| crystal | symmetry | method | result |
|---|---|---|---|
| monoclinic Al₄SbN₃ | Cm, no. 8 | optB88-vdW | unit cell volume (Z = 2) 245.3 Å³ |
| tetragonal LaGa₂Ge₂ | I4/mmm, no. 139 | PBEsol | unit cell volume (Z = 2) 206.5 Å³ |
| In2AsN | P4/mmm | HISS | unit cell volume (4 atoms) 70.12 Å³ |
| cubic TiFeOs₂ | Fm3̄m, no. 225 | r²SCAN | unit cell volume 223.5 Å³; number of atoms in the cell 16 |
| tetragonal Y₂RhAgBi₂ | I4̄2d, no. 122 | r2SCAN+rVV10 | unit cell volume 601.0 Å³; number of atoms in the cell 24 |
| tetragonal HfNiCuSi₂ | I4̄m2, no. 119 | PBEsol | unit cell volume 135.1 Å³; number of atoms in the cell 10 |
| trigonal ZnAl₂GeO₆ | P3̄m1, no. 164 | r2SCAN+D3(BJ) | unit cell volume (10 atoms) 104.6 Å³ |
| tetragonal Cd₂SePo | I4̄2d, no. 122 | r²SCAN | unit cell volume 532.9 Å³; number of formula units Z 4 |
| monoclinic Ag₂In₂Te₃S | C2, no. 5 | r²SCAN | unit cell volume 502.1 Å³; number of formula units Z 2 |
| HfIrAgSn | I-4m2 | PBEsol | unit cell volume (Z = 2) 141.3 Å³ |
| cubic TiNiBe₄ | F4̄3m, no. 216 | r²SCAN | unit cell volume (Z = 4) 230.9 Å³ |
| orthorhombic BePbSeS | Pmm2, no. 25 | LDA | unit cell volume 92.63 Å³; number of formula units Z 1; volume per atom 23.16 Å³ |
| monoclinic CdZn₄S₄Se | Cm, no. 8 | Stillinger-Weber (force field) | unit cell volume 427.7 Å³; number of formula units Z 2; volume per atom 21.39 Å³ |
| orthorhombic HfGeTe₄ | Cmc2₁, no. 36 | PBE+D3(BJ) | unit cell volume 672.0 Å³; number of formula units Z 4 |
| Nd2Au3Sn6 | I4mm | r²SCAN | unit cell volume (22 atoms) 555.5 Å³ |
| tetragonal Mn₅Al | P4/mmm, no. 123 | r²SCAN | unit cell volume (Z = 1) 84.12 Å³ |